First-principles data

When TaZn2N3 [Cmc2_1] is calculated with DFT-r2SCAN, the unit cell volume (Z = 4) is 302.0 Å³.